DFT results

1. LuInSi2O7 [C2]: PBE cell volume V (22 atoms) 279.1 Å³
2. V3Mo3Ge2Si [P-62m]: HSE12s cell volume V 127.1 Å³, number of atoms in the cell 9
3. Na2SrV4O12 [P4/nbm]: MACE-MPA-0 (machine-learned potential) cell volume V (Z = 2) 595.3 Å³
4. CoPd2PtSe6 [R-3]: vdW-DF-C09 cell volume V (hexagonal axes, 30 atoms) 571.7 Å³
5. MgZrPd2 [I-4m2]: r2SCAN cell volume V (Z = 8) 562.1 Å³
6. Sc2InAlN4 [R-3m]: rMS-RPBEl cell volume V (hexagonal axes) 268.4 Å³, number of atoms in the cell 24
7. CeZr2C2N [P4/nmm]: PBEsol cell volume V (Z = 2) 164.3 Å³, volume per atom 13.69 Å³
8. TiAl [P-3m1]: EAM (force field) (remark: doubtful: it relaxed to a cell whose proportions differ from the given one's by over 8%) cell volume V (Z = 2) 70.65 Å³